Calculated properties

## SiAsS (001) in P-1, No. 2
r2SCAN+rVV10 results
surface ionization potential (IP): 5.51 eV

## In4(P2S6)3 (100) in P21/c, No. 14, top layer 9 S, then 3 P, from the bulk band edges
r2SCAN+rVV10 results
surface ionization potential (IP): 6.45 eV

## Sr2InIrO6 in P21/c, (011) surface, ending in half a plane of In over O, from the bulk band edges
r2SCAN meta-GGA results
surface ionization potential (IP): 4.54 eV

## ordered BeSn0.5Ge0.5P2 (110) in I-4, No. 82, top layer P, then BeGe, from the bulk band edges
HSE06 hybrid DFT results
surface ionization potential (IP): 5.80 eV

## C8N2F4 (001) in C2, No. 5
r2SCAN+rVV10 results
surface ionization potential (IP): 7.22 eV

## BeGeAsP in Cc, (010) surface
r2SCAN meta-GGA results
surface ionization potential (IP): 5.40 eV

## SrLaMgTaO6 (100) in P21, No. 4
r2SCAN meta-GGA results
surface ionization potential (IP): 6.43 eV

## H5As3O10 in P-1, (010) surface, ending in H over O and H, from the bulk band edges
HSE06 hybrid DFT results
surface ionization potential (IP): 8.56 eV

## V3AsTe3 (11-20) in P63/m, No. 176, top layer Te, then Te, VTe and V, from the bulk band edges
r2SCAN meta-GGA results
surface ionization potential (IP): 5.41 eV

## strontium calcium oxide Sr2CaO3 in P-3m1, No. 164, (10-12) facet, top layer Sr2CaO3, then Sr2CaO3, from the bulk band edges
HSE06 hybrid DFT results
surface ionization potential (IP): 4.69 eV

## gold vanadium sulfide AuV2S4 in Imm2, No. 44, (010) facet, top layer 2 S, then 2 V, from the bulk band edges
HSE06 hybrid DFT results
surface ionization potential (IP): 6.71 eV

## CoC2O4·2H2O in C2/c, (100) surface, ending in H over O, from the bulk band edges
r2SCAN+U+rVV10 results
surface ionization potential (IP): 5.61 eV